DFT results

1. CdAg2TiS4 in I-4: PBEsol volume of the unit cell (Z = 2) 359.1 Å³
2. Th₃Be₂Si₃H in P-62m: r2SCAN unit cell volume 175.0 Å³, number of atoms in the cell 9
3. Mg₅SSeTe₃ in R3m: MACE-MPA-0 (machine-learned potential) unit cell volume (hexagonal axes, 30 atoms) 916.9 Å³
4. CsCl-type PuAs: r2SCAN cell volume 45.86 Å³, number of formula units Z 1, volume per atom 22.93 Å³